DFT results

WC run on monoclinic Cd2PdRb2Cl8 in No. 12 finished: atomic volume = 26 Å³ per atom
r²SCAN+rVV10 run on tetragonal Mg(BC4N4)2·2H2O in No. 122 finished: atomic volume = 14 Å³ per atom
r2SCAN run on orthorhombic Fe5LuP3 in No. 62 finished: atomic volume = 13 Å³ per atom
GFN1-xTB (tight binding) run on trigonal SbAl3As4 in No. 156 finished: atomic volume = 23 Å³ per atom
PET-OMAD-S (machine-learned potential) run on Ta3Al5 in Cmmm finished: atomic volume = 16 Å³ per atom
r2SCAN run on orthorhombic V3SiC in No. 63 finished: atomic volume = 11 Å³ per atom
r²SCAN+U run on NiTeO3 in Pnma finished: atomic volume = 12 Å³ per atom
r²SCAN+rVV10 run on triclinic PaCsH2Cl8 in No. 2 finished: atomic volume = 27 Å³ per atom
r2SCAN run on hexagonal ZrMg2O3 in No. 194 finished: atomic volume = 11 Å³ per atom
r²SCAN+U run on BiCuRuO5 in C2/c finished: atomic volume = 13 Å³ per atom
rMS-RPBEl run on tetragonal BiTi2 in No. 139 finished: atomic volume = 20 Å³ per atom
HSE06 run on orthorhombic Ni2LaCaSi4 in No. 38 finished: atomic volume = 17 Å³ per atom
r2SCAN run on tetragonal InZn2Y3 in No. 123 finished: atomic volume = 24 Å³ per atom
r2SCAN run on hexagonal Hf6GeBi2 in No. 189 finished: atomic volume = 22 Å³ per atom
r2SCAN run on orthorhombic Al5GaRh6 in No. 65 finished: atomic volume = 13 Å³ per atom
r²SCAN+rVV10 run on hexagonal Ag3Ni2La in No. 191 finished: atomic volume = 18 Å³ per atom
r2SCAN run on Pd16PbSi15 in Cm finished: atomic volume = 15 Å³ per atom
HSE06 run on tetragonal RbIF in No. 139 finished: atomic volume = 31 Å³ per atom
r2SCAN run on orthorhombic InZnLa3 in No. 63 finished: atomic volume = 31 Å³ per atom
r²SCAN+rVV10 run on triclinic Sn3P4O14 in No. 2 finished: atomic volume = 15 Å³ per atom